When a sheet of triclinic C<sub>3</sub>NH<sub>5</sub>Br in P-1 (1 ML) is calculated with PET-OMat-S+D3(BJ) (machine-learned potential), the cleavage energy is 0.22 J/m2. We ran rVV10 on a sheet of LaAt3 in Cmcm (2 layers) and found that its cleavage energy is 0.33 J/m2. When a sheet of monoclinic W<sub>2</sub>Mo<sub>3</sub>S<sub>6</sub>Se<sub>4</sub> in Cm (thickness of 2 layers) is calculated with MACE-MPA-0+D3(BJ) (machine-learned potential), the cleavage energy is 0.53 J/m2. When a sheet of MnSbTe in P3m1 (1 layer) is calculated with r2SCAN+rVV10, the cleavage energy is 0.60 J/m2. When a sheet of monoclinic As<sub>2</sub>O<sub>3</sub> (arsenious oxide) in C2 (thickness of 4 layers) is calculated with PET-MAD-S 1.6+D3(BJ) (machine-learned potential), the cleavage energy is 0.23 J/m2. We ran HSE06+D3 on a sheet of monoclinic LiH<sub>2</sub>N in C2/c (thickness of 2 layers) and found that its cleavage energy is 0.26 J/m2. We ran r2SCAN+rVV10 on a sheet of rhombohedral InSbGeTe<sub>4</sub> in R3m (1 ML) and found that its cleavage energy is 0.33 J/m2. We ran r2SCAN+D3(BJ) on a sheet of O3-cobalt(IV) oxide (thickness of 2 layers) and found that its cleavage energy is 0.37 J/m2. When a sheet of rhombohedral Zn<sub>2</sub>In<sub>2</sub>S<sub>5</sub> in R3m (1 ML) is calculated with PET-OMAD-S+D3(BJ) (machine-learned potential), the cleavage energy is 0.95 J/m2. When a sheet of monoclinic ScHfTe<sub>4</sub> in P2/m (thickness of 2 layers) is calculated with rVV10, the cleavage energy is 0.49 J/m2. We ran r2SCAN+rVV10 on a sheet of MoSn4S10 in C2/m (1 layer) and found that its cleavage energy is 0.28 J/m2. When a sheet of monoclinic CoCl<sub>3</sub> (cobaltic chloride) in C2/m (thickness of 3 layers) is calculated with r2SCAN+rVV10, the cleavage energy is 0.26 J/m2.